Simulation summary

TlY(BO3)2 (No. 148) was studied in a learned potential, at 300 K with vibrations, on a structure that the potential relaxed and DFT didn't, where its volume at 300 K with vibrations by a learned potential equals 11.54 Å³ per atom.